{"compound": "magnesium silver antimonide", "space_group": "No. 12", "method": "r²SCAN", "unit cell volume [Å³]": 817.6, "number of formula units Z": 12}
{"compound": "CdInO4Y", "space_group": "No. 160", "method": "vdW-DF3-opt1", "volume of the conventional unit cell (hexagonal axes) [Å³]": 316.4, "number of formula units Z": 3, "volume per atom [Å³]": 15.07}
{"compound": "In5P2As2Sb", "space_group": "R3m", "method": "r2SCAN+SOC", "unit cell volume (hexagonal axes) [Å³]": 858.6, "number of formula units Z": 3}
{"compound": "Co5GeSiZn", "space_group": "No. 59", "method": "r²SCAN", "volume of the unit cell (Z = 2) [Å³]": 178.2}